First-principles data

Task: estimate the r2SCAN shifted to the HSE06 gap result for TlRhMo2O8 in P-3m1.
Answer: refractive index at long wavelengths 2.12, electronic permittivity 4.51, refractive index at 589 nm 2.21, birefringence at long wavelengths 0.088, birefringence at 589 nm 0.133 and Abbe number 16

Q: What does r2SCAN shifted to the HSE06 gap + SOC give for I-AuBr in I4_1/amd?
A: The refractive index at long wavelengths is 2.39, the electronic permittivity is 5.69, the refractive index at 589 nm is 2.60, the birefringence at long wavelengths is 0.108, the birefringence at 589 nm is 0.228 and the onset of direct absorption at 1 per μm is 2.21 eV.

Task: estimate the r2SCAN shifted to the HSE06 gap result for TlMgPS4 in P2_1/m.
Answer: refractive index at long wavelengths 2.35, electronic permittivity 5.55, refractive index at 589 nm 2.48, birefringence at long wavelengths 0.088, birefringence at 589 nm 0.117 and Abbe number 15

Q: What does r2SCAN+rVV10 shifted to the HSE06 gap give for AlAsS3 in C2/m?
A: The refractive index at long wavelengths is 2.39, the electronic permittivity is 5.70, the refractive index at 589 nm is 2.53, the birefringence at long wavelengths is 0.295, the birefringence at 589 nm is 0.327 and the onset of direct absorption at 1 per μm is 2.65 eV.

Q: What does r2SCAN shifted to the HSE06 gap give for CuGaOS in P2_1/c?
A: The refractive index at long wavelengths is 2.34, the electronic permittivity is 5.50, the refractive index at 589 nm is 2.46, the birefringence at long wavelengths is 0.201, the birefringence at 589 nm is 0.632 and the onset of direct absorption at 1 per μm is 1.37 eV.

Q: What does r2SCAN+U shifted to the HSE06 gap give for Ca2Mn(BO3)2 in P-1?
A: The refractive index at long wavelengths is 1.77, the electronic permittivity is 3.12, the refractive index at 589 nm is 1.79, the birefringence at long wavelengths is 0.060, the birefringence at 589 nm is 0.062 and the Abbe number is 53.

Task: estimate the r2SCAN+U shifted to the HSE06 gap result for Na2V(SO4)F3 in P-1.
Answer: refractive index at long wavelengths 1.54, electronic permittivity 2.36, refractive index at 589 nm 1.55, birefringence at long wavelengths 0.039, birefringence at 589 nm 0.043 and Abbe number 61

Task: estimate the r2SCAN shifted to the HSE06 gap result for NaLi2PS4 in I-42m.
Answer: refractive index at long wavelengths 2.05, electronic permittivity 4.22, refractive index at 589 nm 2.12, birefringence at long wavelengths 0.031, birefringence at 589 nm 0.034 and Abbe number 23

Q: What does r2SCAN+rVV10 shifted to the HSE06 gap give for HgC2NH2I2 in P-1?
A: The refractive index at long wavelengths is 2.05, the electronic permittivity is 4.18, the refractive index at 589 nm is 2.13, the birefringence at long wavelengths is 0.370, the birefringence at 589 nm is 0.433 and the Abbe number is 16.

Task: estimate the r2SCAN+rVV10 shifted to the HSE06 gap result for BaY2Se4 in Cmcm.
Answer: refractive index at long wavelengths 2.48, electronic permittivity 6.16, refractive index at 589 nm 2.69, birefringence at long wavelengths 0.032, birefringence at 589 nm 0.052 and onset of direct absorption at 1 per μm 2.47 eV

Task: estimate the r2SCAN+rVV10 shifted to the HSE06 gap result for Ba3TeSe2 in Immm.
Answer: refractive index at long wavelengths 2.24, electronic permittivity 5.03, refractive index at 589 nm 2.40, birefringence at long wavelengths 0.004, birefringence at 589 nm 0.007 and onset of direct absorption at 1 per μm 2.78 eV

Task: estimate the r2SCAN+rVV10 shifted to the HSE06 gap result for MgHgSe2 in Cm.
Answer: refractive index at long wavelengths 2.76, electronic permittivity 7.60, refractive index at 589 nm 3.16, birefringence at long wavelengths 0.819, birefringence at 589 nm 1.225 and onset of direct absorption at 1 per μm 1.67 eV